Computed values

With DFT-PBEsol, we obtain for CsLiSO4 [F-43m] a theoretical Eg^dir of 5.454 eV.
Calculations on L12 CeAl₃ with DFT-r2SCAN yield a ρ_calc of 4.49 g cm⁻³, an energy above the lowest-energy combination of other phases of 100 meV per atom, a cohesive energy of the solid of 4.04 eV atom⁻¹ and an electronic DOS g(EF) of 1.00 per eV per atom. In experiments on CeAl3 (P63/mmc), the density is 4.297 g/cm³ (X-ray density).
With r2SCAN+rVV10, we obtain for a two-dimensional crystal of GeBiSbTe₄ [C2/m] (N = 2 layers) (remark: doubtful: two programs disagree under rev-vdW-DF2) a cleavage energy of 0.30 J m-2.
Calculations on PbLaO₂(NO₃) [Cm] with r2SCAN+rVV10 yield an electron effective mass m* (in-plane) of 3.2 m₀, an electron density-of-states effective mass of 5.4 m₀, a NC (300 K) of 3.2e+20 per cm³, an energy separation between the two lowest conduction bands of 1.34 eV, a hole mass of 2.4 m₀ and a hole effective mass parallel to the layers of 1.7 m₀.